Computed values

Formula & Symmetry & Functional & Result \\
\hline
ordered Mg$_{0.6}$Hg$_{0.4}$Te & R3m & DFT-LDA & unit-cell volume (hexagonal axes) 988.1 Å³; number of atoms in the cell 30 \\
CuAg & P4/nmm & DFT-LDA & unit cell volume (Z = 2) 54.38 Å³ \\
MgYCu4 & F-43m & HSE12s & conventional cell volume (24 atoms) 387.3 Å³ \\
MgZn$_5$CdSe$_7$ & Cm & MACE-MPA-0 (machine-learned potential) & volume of the unit cell (28 atoms) 701.0 Å³ \\
AcLaLi4K2As4 & C2/m, no. 12 & GGA-PBEsol & conventional cell volume 591.3 Å³; number of formula units Z 2 \\
Cs$_4$Ag$_3$AuO$_4$ & Fmm2 & GGA-PBEsol & volume of the unit cell (Z = 4) 1258 Å³ \\
Ag2CdSiS4 & I-42m & GGA-PBEsol & conventional cell volume 344.8 Å³; number of formula units Z 2 \\
Cd$_2$Hg$_3$Se$_2$S$_3$ & Cm & r²SCAN & cell volume 545.1 Å³; number of formula units Z 2 \\
ordered PbSe$_{0.5}$Te$_{0.5}$ & P4/mmm & GGA-PBEsol & unit cell volume 124.3 Å³; number of atoms in the cell 4 \\
AgLiTa$_2$O$_6$ & Cmmm & rSCAN & unit cell volume (20 atoms) 236.0 Å³; volume per atom 11.80 Å³ \\
Cd4As2I3 & Pa-3 & r²SCAN & unit cell volume (72 atoms) 2267 Å³ \\
CuGaAl & P4/nmm & GGA-PBEsol & cell volume (6 atoms) 93.87 Å³ \\
Sr$_3$BiO$_6$ & R$\bar{3}$ & r²SCAN & conventional cell volume (hexagonal axes, Z = 3) 496.3 Å³ \\
WSe$_5$ & P2$_1$ & r²SCAN+rVV10 & unit cell volume 1789 Å³; number of formula units Z 12 \\
distrontium iridium tetroxide & I4/mmm & GGA-PBE & volume of the unit cell (Z = 2) 199.5 Å³ \\
Ti2NbPt3 & Amm2 & GGA-PBEsol & conventional cell volume 187.1 Å³; number of atoms in the cell 12 \\
barium diiodide & I4/mmm & r²SCAN+D3(BJ) & volume of the conventional unit cell (6 atoms) 282.2 Å³ \\
YbB$_2$C$_2$ & P4/mbm & r²SCAN & unit-cell volume (10 atoms) 101.6 Å³; volume per atom 10.16 Å³ \\
MgPdInSb$_3$ & P3m1 & r²SCAN+rVV10 & unit-cell volume 1925 Å³; number of atoms in the cell 72; volume per atom 26.74 Å³ \\
Cu$_3$Ni$_2$ & P4/mmm & vdW-DF-cx & cell volume V 109.7 Å³; number of atoms in the cell 10; volume per atom 10.97 Å³ \\
distrontium stannate & Cmce & MACE-MPA-0 (machine-learned potential) & unit-cell volume (Z = 4) 429.5 Å³ \\
Sr$_2$BeIrO$_6$ & Fm$\bar{3}$m & r²SCAN & cell volume 443.6 Å³; number of atoms in the cell 40 \\
Co$_5$Pt$_4$ & I4/mmm & r²SCAN & unit cell volume (18 atoms) 234.7 Å³ \\
Hf$_3$Rh$_6$Zn$_2$Ga & Immm & TM & cell volume V 359.7 Å³; number of formula units Z 2 \\
MnFe3Ge8 & P4/mmm & r²SCAN & unit cell volume 186.8 Å³; number of formula units Z 1 \\
CuBS2 & I-42d & WC & conventional cell volume 221.7 Å³; number of formula units Z 4; volume per atom 13.86 Å³ \\
Na2InAlSn4 & P21 & r²SCAN+rVV10 & volume of the unit cell (16 atoms) 452.3 Å³ \\
Rb$_2$TlIBr$_2$ & P$\bar{3}$m1 & r²SCAN & unit cell volume 220.3 Å³; number of atoms in the cell 6 \\
ZrCo$_4$Ga$_8$ & I4/mmm & GGA-PBE & conventional cell volume (26 atoms) 365.8 Å³ \\
K$_3$MnFeS$_4$ & P2$_1$2$_1$2$_1$ & r²SCAN+rVV10 & cell volume V 894.6 Å³; number of atoms in the cell 36 \\
potassium orthotungstate & C2/m & r²SCAN+rVV10 & unit cell volume 497.0 Å³; number of atoms in the cell 28 \\
CuZr & Pm-3m & GGA-PBE & volume of the conventional unit cell (2 atoms) 35.01 Å³; volume per atom 17.51 Å³ \\